crystal, case, method, binding energy (positive if they attract) (F_O(+1) + N_O(+4) → F_O–N_O(+5)) [eV], binding energy (positive if they attract) (F_O(+1) + N_O(+2) → F_O–N_O(+3)) [eV], binding energy (positive if they attract) (F_O(+1) + N_O(-1) → F_O–N_O(0)) [eV], binding energy (positive if they attract) (F_O(0) + N_O(-1) → F_O–N_O(-1)) [eV]
monoclinic HfO₂, (F_O + N_O) complex, PBE0, -0.73, -0.32, 0.37, 0.24